Calculated properties

Formula & Symmetry & Functional & Result \\
\hline
Ag$_2$HgSiS$_2$Se$_2$ & Fmm2, #42 & DFT-PBEsol & unit cell volume 747.2 Å³; number of atoms in the cell 32 \\
Y$_2$AlCo$_2$Ir & C2/m, #12 & SCAN+rVV10 & unit cell volume 193.2 Å³; number of atoms in the cell 12 \\
MgGa2As2S4 & R-3m & r2SCAN+rVV10 & unit cell volume (hexagonal axes, 27 atoms) 588.1 Å³ \\
HfTi$_5$Mo$_2$Ga$_4$ & C2/m, #12 & DFT (r2SCAN) & unit cell volume 385.7 Å³; number of formula units Z 2 \\
Nb$_3$V$_3$Ga$_2$ & R32, #155 & SevenNet-0 (machine-learned potential) & unit cell volume (hexagonal axes, Z = 3) 375.8 Å³ \\
Mg$_2$Hg$_3$Se$_3$Te$_2$ & R3m, #160 & N12 & unit cell volume (hexagonal axes) 913.2 Å³; number of formula units Z 3 \\
SnGeSe$_2$S$_2$ & C2, #5 & PET-OMat-S (machine-learned potential) & unit cell volume 361.7 Å³; number of atoms in the cell 12; volume per atom 30.14 Å³ \\
Sr$_2$Pd & I4/mcm, #140 & PET-OMAD-S (machine-learned potential) & unit cell volume 380.4 Å³; number of formula units Z 4 \\
Ba$_2$IrCu & Amm2, #38 & DFT (r2SCAN) & unit cell volume (Z = 2) 237.8 Å³ \\
YbLi₄N₂ & I4₁/amd & DFT (r2SCAN) & unit cell volume (Z = 4) 346.4 Å³ \\
CsNa$_2$BO$_3$ & Pmmn, #59 & DFT (r2SCAN) & unit cell volume (14 atoms) 201.0 Å³ \\
PtSnS & P2$_1$3, #198 & hybrid DFT (HSE06) & unit cell volume 230.3 Å³; number of atoms in the cell 12 \\